Compound  Symmetry  System  Functional  Remark  Result
triclinic AgScCr₂O₈·2H₂O  P1̄, #2  electron carriers  r²SCAN+SOC  -  peak τ-scaled power factor σS²/τ at 300 K 13 ×10¹⁰ W/(m K² s); peak τ-scaled power factor σS²/τ at 600 K 16 ×10¹⁰ W/(m K² s); peak τ-scaled power factor σS²/τ at 900 K 16 ×10¹⁰ W/(m K² s)
monoclinic Ga₂S₃  Cm, #8  hole transport  r²SCAN+SOC  -  peak τ-scaled power factor σS²/τ at 300 K 14 ×10¹⁰ W/(m K² s); peak τ-scaled power factor σS²/τ at 600 K 27 ×10¹⁰ W/(m K² s); peak τ-scaled power factor σS²/τ at 900 K 39 ×10¹⁰ W/(m K² s)
tetragonal La₂MgO₄  I4/mmm, #139  hole transport  r²SCAN+SOC  -  peak τ-scaled power factor σS²/τ at 300 K 15 ×10¹⁰ W/(m K² s); peak τ-scaled power factor σS²/τ at 600 K 32 ×10¹⁰ W/(m K² s); peak τ-scaled power factor σS²/τ at 900 K 50 ×10¹⁰ W/(m K² s)
orthorhombic SrO₃  Aea2, #41  electron carriers  r²SCAN+SOC  -  peak τ-scaled power factor σS²/τ at 300 K 4.8 ×10¹⁰ W/(m K² s); peak τ-scaled power factor σS²/τ at 600 K 15 ×10¹⁰ W/(m K² s); peak τ-scaled power factor σS²/τ at 900 K 30 ×10¹⁰ W/(m K² s)
Sr2AuP  P21/m  holes  r²SCAN+SOC  The undoped crystal's own electrons and holes change the coefficient by 10 μV/K or more up to 10¹⁹ per cm³ at 900 K, and the second set's often at heavier doping and lower temperature too. Those values hang on the gap, and on giving electrons and holes the same relaxation time. r2SCAN usually makes a gap too narrow. HSE06 gives these bands a gap of 1.18 eV  (S²σ/τ)_max at T = 300 K subject to abs(S) ≥ 100 μV/K 18 ×10¹⁰ W/(m K² s)
rhombohedral Sn₂O₃  R3̄, #148  hole transport  r²SCAN+SOC  -  peak τ-scaled power factor σS²/τ at 300 K 3.5 ×10¹⁰ W/(m K² s); peak τ-scaled power factor σS²/τ at 600 K 14 ×10¹⁰ W/(m K² s); peak τ-scaled power factor σS²/τ at 900 K 29 ×10¹⁰ W/(m K² s)
orthorhombic PdO₂  Pnnm, #58  electron carriers  HSE06+SOC  -  peak τ-scaled power factor σS²/τ at 300 K 28 ×10¹⁰ W/(m K² s); peak τ-scaled power factor σS²/τ at 600 K 70 ×10¹⁰ W/(m K² s); peak τ-scaled power factor σS²/τ at 900 K 110 ×10¹⁰ W/(m K² s)
La2ZnPdO6  P21/c  electrons  r²SCAN+SOC  -  peak τ-scaled power factor σS²/τ at 300 K 15 ×10¹⁰ W/(m K² s); peak τ-scaled power factor σS²/τ at 600 K 37 ×10¹⁰ W/(m K² s); peak τ-scaled power factor σS²/τ at 900 K 50 ×10¹⁰ W/(m K² s)
monoclinic Sn₄TeS₃  Pm, #6  hole transport  r²SCAN+SOC  The undoped crystal's own electrons and holes change the coefficient by 10 μV/K or more up to 10¹⁸ per cm³ at 600 K and up to 10¹⁹ at 900 K, and the second set's often at heavier doping and lower temperature too. Those values hang on the gap, and on giving electrons and holes the same relaxation time. r2SCAN usually makes a gap too narrow. HSE06 gives these bands a gap of 0.66 eV  peak τ-scaled power factor σS²/τ at 300 K 6.4 ×10¹⁰ W/(m K² s); peak τ-scaled power factor σS²/τ at 600 K 12 ×10¹⁰ W/(m K² s); peak τ-scaled power factor σS²/τ at 900 K 18 ×10¹⁰ W/(m K² s)
orthorhombic Zn(AsF₆)F  Imma, #74  hole transport  r²SCAN+SOC  -  peak τ-scaled power factor σS²/τ at 300 K 9.4 ×10¹⁰ W/(m K² s); peak τ-scaled power factor σS²/τ at 600 K 19 ×10¹⁰ W/(m K² s); peak τ-scaled power factor σS²/τ at 900 K 23 ×10¹⁰ W/(m K² s)
KBiSe2  R-3m  electrons  r²SCAN+SOC  The undoped crystal's own electrons and holes change the coefficient by 10 μV/K or more up to 10¹⁸ per cm³ at 900 K, and the second set's often at heavier doping and lower temperature too. Those values hang on the gap, and on giving electrons and holes the same relaxation time. r2SCAN usually makes a gap too narrow. HSE06 gives these bands a gap of 1.17 eV  peak τ-scaled power factor σS²/τ at 300 K 3.4 ×10¹⁰ W/(m K² s); peak τ-scaled power factor σS²/τ at 600 K 9.5 ×10¹⁰ W/(m K² s); peak τ-scaled power factor σS²/τ at 900 K 15 ×10¹⁰ W/(m K² s)
γ-InSe  R3m  holes  HSE06+SOC  -  peak τ-scaled power factor σS²/τ at 300 K 5.4 ×10¹⁰ W/(m K² s); peak τ-scaled power factor σS²/τ at 600 K 13 ×10¹⁰ W/(m K² s); peak τ-scaled power factor σS²/τ at 900 K 22 ×10¹⁰ W/(m K² s)
tetragonal MgHg₃Se₄  I4̄2m, #121  electron carriers  r²SCAN+SOC  The undoped crystal's own electrons and holes change the coefficient by 10 μV/K or more up to 10¹⁸ per cm³ at 600 K and up to 10¹⁸ at 900 K, and the second set's often at heavier doping and lower temperature too. Those values hang on the gap, and on giving electrons and holes the same relaxation time. r2SCAN usually makes a gap too narrow. HSE06 gives these bands a gap of 0.69 eV  peak τ-scaled power factor σS²/τ at 300 K 0.73 ×10¹⁰ W/(m K² s); peak τ-scaled power factor σS²/τ at 600 K 2.2 ×10¹⁰ W/(m K² s); peak τ-scaled power factor σS²/τ at 900 K 4.3 ×10¹⁰ W/(m K² s)
rhombohedral Si₅O(PO₄)₆  R3̄, #148  electron carriers  HSE06+SOC  -  peak τ-scaled power factor σS²/τ at 300 K 3.1 ×10¹⁰ W/(m K² s); peak τ-scaled power factor σS²/τ at 600 K 8.5 ×10¹⁰ W/(m K² s); peak τ-scaled power factor σS²/τ at 900 K 15 ×10¹⁰ W/(m K² s)
orthorhombic RbCdZrF₇  Cmcm, #63  hole transport  HSE06+SOC  The holes are so heavy that they may hop rather than move in bands, which the calculation assumes  peak τ-scaled power factor σS²/τ at 300 K 5.2 ×10¹⁰ W/(m K² s); peak τ-scaled power factor σS²/τ at 600 K 3.2 ×10¹⁰ W/(m K² s); peak τ-scaled power factor σS²/τ at 900 K 2.5 ×10¹⁰ W/(m K² s)
orthorhombic GaSbS₃  Pnma, #62  hole transport  HSE06+SOC  -  peak τ-scaled power factor σS²/τ at 300 K 23 ×10¹⁰ W/(m K² s); peak τ-scaled power factor σS²/τ at 600 K 34 ×10¹⁰ W/(m K² s); peak τ-scaled power factor σS²/τ at 900 K 40 ×10¹⁰ W/(m K² s)
Be2Ge2AsP3  C2  electrons  r²SCAN+SOC  The undoped crystal's own electrons and holes change the coefficient by 10 μV/K or more up to 10¹⁸ per cm³ at 900 K, and the second set's often at heavier doping and lower temperature too. Those values hang on the gap, and on giving electrons and holes the same relaxation time. r2SCAN usually makes a gap too narrow. HSE06 gives these bands a gap of 1.44 eV  peak τ-scaled power factor σS²/τ at 300 K 6.1 ×10¹⁰ W/(m K² s); peak τ-scaled power factor σS²/τ at 600 K 25 ×10¹⁰ W/(m K² s); peak τ-scaled power factor σS²/τ at 900 K 55 ×10¹⁰ W/(m K² s)
tetragonal Ca₃BN₃  P4/mmm, #123  electron carriers  r²SCAN+SOC  The undoped crystal's own electrons and holes change the coefficient by 10 μV/K or more up to 10¹⁸ per cm³ at 900 K, and the second set's often at heavier doping and lower temperature too. Those values hang on the gap, and on giving electrons and holes the same relaxation time. r2SCAN usually makes a gap too narrow. HSE06 gives these bands a gap of 1.32 eV  peak τ-scaled power factor σS²/τ at 300 K 6.9 ×10¹⁰ W/(m K² s); peak τ-scaled power factor σS²/τ at 600 K 20 ×10¹⁰ W/(m K² s); peak τ-scaled power factor σS²/τ at 900 K 34 ×10¹⁰ W/(m K² s)
orthorhombic Sr₃CaSe₄  Cmmm, #65  hole transport  HSE06+SOC  -  peak τ-scaled power factor σS²/τ at 300 K 6.1 ×10¹⁰ W/(m K² s); peak τ-scaled power factor σS²/τ at 600 K 16 ×10¹⁰ W/(m K² s); peak τ-scaled power factor σS²/τ at 900 K 30 ×10¹⁰ W/(m K² s)
orthorhombic Al(OH)₃  P2₁2₁2₁, #19  electron carriers  HSE06+SOC  -  peak τ-scaled power factor σS²/τ at 300 K 2.7 ×10¹⁰ W/(m K² s); peak τ-scaled power factor σS²/τ at 600 K 7.6 ×10¹⁰ W/(m K² s); peak τ-scaled power factor σS²/τ at 900 K 14 ×10¹⁰ W/(m K² s)
Sr3La4O9  Cc  electrons  r²SCAN+SOC  -  peak τ-scaled power factor σS²/τ at 300 K 5.5 ×10¹⁰ W/(m K² s); peak τ-scaled power factor σS²/τ at 600 K 11 ×10¹⁰ W/(m K² s); peak τ-scaled power factor σS²/τ at 900 K 13 ×10¹⁰ W/(m K² s)
monoclinic BaAs₂O₆  C2/c, #15  electron carriers  r²SCAN+SOC  -  peak τ-scaled power factor σS²/τ at 300 K 2.9 ×10¹⁰ W/(m K² s); peak τ-scaled power factor σS²/τ at 600 K 7.8 ×10¹⁰ W/(m K² s); peak τ-scaled power factor σS²/τ at 900 K 13 ×10¹⁰ W/(m K² s)
monoclinic SnTe₂S₆  C2/m, #12  electron carriers  HSE06+SOC  -  (S²σ/τ)_max at T = 300 K subject to abs(S) ≥ 100 μV/K 3.7 ×10¹⁰ W/(m K² s); (S²σ/τ)_max at T = 600 K subject to abs(S) ≥ 100 μV/K 17 ×10¹⁰ W/(m K² s)
tetragonal CdSb₂  I4₁22, #98  hole transport  HSE06+SOC  -  peak τ-scaled power factor σS²/τ at 300 K 25 ×10¹⁰ W/(m K² s); peak τ-scaled power factor σS²/τ at 600 K 61 ×10¹⁰ W/(m K² s); peak τ-scaled power factor σS²/τ at 900 K 84 ×10¹⁰ W/(m K² s)
tetragonal Cu₂MgSiS₄  I4̄2m, #121  electron carriers  r²SCAN+SOC  -  (S²σ/τ)_max at T = 300 K subject to abs(S) ≥ 100 μV/K 2.1 ×10¹⁰ W/(m K² s)
tetragonal Cs₃CdCl₅  I4/mcm, #140  hole transport  HSE06+SOC  The holes are so heavy that they may hop rather than move in bands, which the calculation assumes  peak τ-scaled power factor σS²/τ at 300 K 14 ×10¹⁰ W/(m K² s); peak τ-scaled power factor σS²/τ at 600 K 13 ×10¹⁰ W/(m K² s); peak τ-scaled power factor σS²/τ at 900 K 11 ×10¹⁰ W/(m K² s)
orthorhombic BaGa₂Te₄  Cccm, #66  hole transport  r²SCAN+SOC  The undoped crystal's own electrons and holes change the coefficient by 10 μV/K or more up to 10¹⁸ per cm³ at 600 K and up to 10¹⁹ at 900 K, and the second set's often at heavier doping and lower temperature too. Those values, of which some even have their sign reversed, hang on the gap, and on giving electrons and holes the same relaxation time. r2SCAN usually makes a gap too narrow. HSE06 gives these bands a gap of 0.95 eV  peak τ-scaled power factor σS²/τ at 300 K 8.1 ×10¹⁰ W/(m K² s); peak τ-scaled power factor σS²/τ at 600 K 21 ×10¹⁰ W/(m K² s); peak τ-scaled power factor σS²/τ at 900 K 32 ×10¹⁰ W/(m K² s)
Li7VN4  P42/nmc  holes  HSE06+SOC  -  peak τ-scaled power factor σS²/τ at 300 K 4.9 ×10¹⁰ W/(m K² s); peak τ-scaled power factor σS²/τ at 600 K 13 ×10¹⁰ W/(m K² s); peak τ-scaled power factor σS²/τ at 900 K 26 ×10¹⁰ W/(m K² s)
monoclinic Au₃GeP₇  P2₁/m, #11  hole transport  r²SCAN+SOC  The undoped crystal's own electrons and holes change the coefficient by 10 μV/K or more up to 10²⁰ per cm³ at 300 K, up to 10²¹ at 600 K and up to 10²¹ at 900 K, and the second set's often at heavier doping and lower temperature too. Those values hang on the overlap, and on giving electrons and holes the same relaxation time. r2SCAN can close a real gap. HSE06 gives these bands no gap  peak τ-scaled power factor σS²/τ at 300 K 2.7 ×10¹⁰ W/(m K² s); peak τ-scaled power factor σS²/τ at 600 K 8.2 ×10¹⁰ W/(m K² s); peak τ-scaled power factor σS²/τ at 900 K 12 ×10¹⁰ W/(m K² s)
barite-type BaBeF₄  -  hole transport  HSE06+SOC  The holes are so heavy that they may hop rather than move in bands, which the calculation assumes  peak τ-scaled power factor σS²/τ at 300 K 9.3 ×10¹⁰ W/(m K² s); peak τ-scaled power factor σS²/τ at 600 K 11 ×10¹⁰ W/(m K² s); peak τ-scaled power factor σS²/τ at 900 K 11 ×10¹⁰ W/(m K² s)
trigonal ZrSn₂O₆  P3̄1m, #162  hole transport  r²SCAN+SOC  -  peak τ-scaled power factor σS²/τ at 300 K 36 ×10¹⁰ W/(m K² s); peak τ-scaled power factor σS²/τ at 600 K 52 ×10¹⁰ W/(m K² s); peak τ-scaled power factor σS²/τ at 900 K 55 ×10¹⁰ W/(m K² s)
rhombohedral BaSb₂B₂O₇  R32, #155  electron carriers  HSE06+SOC  -  peak τ-scaled power factor σS²/τ at 300 K 16 ×10¹⁰ W/(m K² s); peak τ-scaled power factor σS²/τ at 600 K 31 ×10¹⁰ W/(m K² s); peak τ-scaled power factor σS²/τ at 900 K 45 ×10¹⁰ W/(m K² s)